First-principles data

Y2Cr2Co15 (space group R-3m) was studied in r²SCAN, where its resistivity times mean free path along worst axis equals 21.8 ×10⁻¹⁶ Ω m² and its spin polarisation of current equals 58 %.

Within r²SCAN+U+rVV10, MnAlCl6 (space group C2) is found to have a net moment of 0.50 μB per atom.

Within r²SCAN, YRh4Ga6 (space group P-6m2) is found to have a resistivity times mean free path along worst axis of 29.6 ×10⁻¹⁶ Ω m².

Cu2ZrSeS2 (space group C2/m) was studied in r²SCAN, where its bulk over shear modulus equals 2.34, its longitudinal sound speed equals 4.03 km/s, its transverse sound speed equals 2.10 km/s, its mean sound speed equals 2.35 km/s, its Debye temperature equals 257 K and its minimum lattice thermal conductivity equals 0.62 W/(m K).